First-principles data

Q: What does r2SCAN+U give for PbCo2H3P3O9 (No. 8)?
A: The E_f is -1.71 eV per atom.

Task: estimate the r²SCAN result for Pt2IrNi8 (No. 2).
Answer: V/N 11.9 Å3/atom

Task: estimate the PBEsol result for GaAuPdBa (No. 160).
Answer: single-crystal elastic constant C13 36.28 GPa, single-crystal elastic constant C33 81.62 GPa, single-crystal elastic constant C44 15.49 GPa, νH 0.338, polycrystalline longitudinal sound velocity 3.180 km s⁻¹ and S-wave velocity of the polycrystalline material 1.574 km s⁻¹

Task: estimate the r²SCAN result for Ag3Ga5 (Pmm2).
Answer: interband ε2 at 3 eV 7.4 and interband ε2 at 5 eV 2.6